Computed values

CaSn4Te5 (space group I4/m), temperature: 600, bands: hse06, carriers: electrons, doping: 19 | strained cells' levels (r²SCAN, without spin-orbit coupling) | deformation potential Ξ of the conduction band: 2.5 eV
Li2SiSe3 (space group Cc) | strained cells' levels (r²SCAN, without spin-orbit coupling) | deformation potential Ξ of the conduction band: 2.3 eV
KInSiTe4 (space group I222), temperature: 900, bands: hse06, carriers: electrons, doping: 19 | strained cells' levels (r²SCAN, without spin-orbit coupling) | deformation potential Ξ of the conduction band: 2.4 eV